NbP(001)/Au(100) interface, fit 2 by r²SCAN+rVV10 → minimum distance across the interface d_min 2.68 Å
Mg(0001)/CuScO2(11-20) interface, fit 3 by r²SCAN+rVV10 → minimum distance across the interface d_min 2.07 Å, interfacial dipole shift 1.44 eV
SiO2(100) (P41212)/Ag2BaSnSe4(001) interface, fit 2 by r²SCAN+rVV10 → minimum distance across the interface d_min 2.24 Å
IrF3(10-14)/trigonal GeO2(10-11) interface by r²SCAN+rVV10 → minimum distance across the interface d_min 1.88 Å